CdZnGa$_{6}$ (P4/mmm) by PBEsol => bulk modulus 62 GPa
GdHBrCl (P-3m1) by r2SCAN+rVV10 => absolute value of eQV_zz/h at the hydrogen nucleus 0.035 MHz, highest ν$_{NQR}$(H) 0.026 MHz, EFG V$_{zz}$ (Br) 4.08 ×10²¹ V/m², bromine electric field gradient (EFG) asymmetry parameter 0.00, absolute value of eQV_zz/h at the bromine nucleus 30.5 MHz, highest ν$_{NQR}$(Br) 15.2 MHz
Fr$_{3}$CoO$_{3}$ (P2$_{1}$/m) by r2SCAN+U+rVV10 => cobalt 3d occupation number per atom 6.9, Co 3d-band center vs. VBM (occupied states) -4.30 eV, oxygen 2p occupation number per atom 5.2, O 2p-band center vs. VBM (occupied states) -1.89 eV
ZrCuSiP (P4/nmm) by HSE06 + spin-orbit coupling => S (undoped, 600 K) -11 μV/K, S (undoped, 900 K) -15 μV/K